Simulation summary

At the PBEsol level, NaCaScF6 [P3] shows a lowest optical-branch frequency at the BZ center (negative for an imaginary mode) of 61.84 cm-1.
At the HSE06 level, γ′-trinickel aluminide ((001)-plane biaxial strain: +1.6%, cell clamped out of plane) shows a lowest optical-branch frequency at the BZ center (negative for an imaginary mode) of 201.4 cm-1.
At the PBEsol level, AuCaLi [Imm2, orthorhombic] (4.5 GPa) shows a lowest optical-branch frequency at the BZ center (negative for an imaginary mode) of 56.44 cm-1.
At the r2SCAN level, VNi2Ag [P4/mmm] shows a lowest optical-branch frequency at the BZ center (negative for an imaginary mode) of 106.1 cm-1.
At the PBEsol level, MgLaNi2Sb2 [P-3m1] shows a lowest optical-branch frequency at the BZ center (negative for an imaginary mode) of 77.88 cm-1.
At the PET-OMat-S (machine-learned potential) level, Au4BC [P4/mmm, tetragonal] shows a lowest optical-branch frequency at the BZ center (negative for an imaginary mode) of -218.2 cm-1.
At the PET-OMat-S (machine-learned potential) level, CuGe2Ta [P4/nmm, tetragonal] shows a lowest optical-branch frequency at the BZ center (negative for an imaginary mode) of 72.09 cm-1.
At the LDA level, Ni2Si2Zr [I4/mmm, tetragonal] (+2.4% biaxial strain parallel to (001)) shows a lowest optical-branch frequency at the BZ center (negative for an imaginary mode) of 158.4 cm-1.